DFT results

Calculations on In5Pt (I4/mcm, No. 140) with PET-OMat-S (machine-learned potential) yield a volume of the unit cell (24 atoms) of 578.6 Å³.
Calculations on SnTiSc (P6_3/mmc, No. 194) with DFT-PBE yield a volume of the unit cell (6 atoms) of 122.7 Å³ and a volume per atom of 20.45 Å³.
Calculations on FeNbB (P-62m, No. 189) with DFT-r2SCAN yield a volume of the unit cell (9 atoms) of 100.1 Å³.
With PET-OMat-S (machine-learned potential), we obtain for TiHf3As4 (P3m1, No. 156) a volume of the unit cell of 155.1 Å³ and a number of formula units Z of 1.
With PET-MAD-S 1.6 (machine-learned potential), we obtain for Al3GaN4 (P-43m, No. 215) a volume of the unit cell of 85.40 Å³, a number of formula units Z of 1 and a volume per atom of 10.68 Å³.
With r2SCAN-L, we obtain for CoCa4 (Pm-3m, No. 221) a volume of the unit cell (5 atoms) of 166.3 Å³ and a volume per atom of 33.27 Å³.
With PET-OMAD-S (machine-learned potential), we obtain for zinc silicon nitride (R3m, No. 160) a volume of the unit cell (hexagonal axes, 12 atoms) of 125.6 Å³.
Calculations on VTiSi4 (Amm2, No. 38) with DFT-PBE yield a volume of the unit cell (12 atoms) of 164.6 Å³ and a volume per atom of 13.71 Å³.